First-principles data

Mo0.25W0.75S2 on PtSTe by HSE06 with r²SCAN's spin-orbit shift => calculated band gap of the bottom layer 1.23 eV, calculated band gap of the top layer 2.05 eV
Ti3Ta2Nb2 [C2/m, #12] by r2SCAN meta-GGA => bulk modulus B 148 GPa
FePd6Cu [P4/mmm, #123] by r2SCAN meta-GGA => magnetization 0.53 T, spin polarization of the density of states at the Fermi level -45 %
NiRhPd6 [P4/mmm, #123] by r²SCAN + spin-orbit coupling => Ni orbital moment for magnetization along the c axis 0.101 μ_B, Rh orbital moment for magnetization along the c axis 0.092 μ_B, orbital magnetic moment of nickel with spins along the a axis 0.080 μ_B, orbital magnetic moment of rhodium with spins along the a axis 0.096 μ_B
Tl2USe2S2 [Immm, #71] by r²SCAN+rVV10 => average atomic basin volume of thallium from Bader analysis 28.9 Å^3, average atomic basin volume of uranium from Bader analysis 18.1 Å^3, average atomic basin volume of selenium from Bader analysis 32.4 Å^3, average atomic basin volume of sulfur from Bader analysis 26.5 Å^3
ScHfCoRu [P4mm, #99] by r2SCAN meta-GGA => ΔHf -0.58 eV per atom
Mg3La3Pt2Pd [P-62m, #189] by SCAN (remark: doubtful: it includes the strain energy of another functional's geometry) => ΔHf -0.98 eV per atom
SrTiSi3O9 [P-6c2], at 600 K by r2SCAN meta-GGA => 50% quantile of the κL-weighted phonon frequency distribution 96 1/cm, 90% quantile of the κL-weighted phonon frequency distribution 429 1/cm
In2SnSe [I-42d, #122], (001) slab, a half-occupied layer of In termination above SnSe by r²SCAN+rVV10 => out-of-plane displacement of outer indium atoms (positive away from the slab centre) -1.49 Å
Ca2CuO2Br [R-3m, #166] by r2SCAN meta-GGA => average atomic basin volume of calcium from Bader analysis 13.0 Å^3, average atomic basin volume of copper from Bader analysis 21.5 Å^3, average atomic basin volume of oxygen from Bader analysis 16.6 Å^3, average atomic basin volume of bromine from Bader analysis 33.1 Å^3
Sr2CoTaO6 [Fm-3m, #225], oxygen-site nitrogen, in the growth that favours it most by r²SCAN with HSE06 band edges => defect formation energy of the -1 charge state for EF at the valence band edge 5.32 eV
Sc7Ge2Te2 [Imm2, #44] by r2SCAN meta-GGA => net magnetization 0.00 μB per atom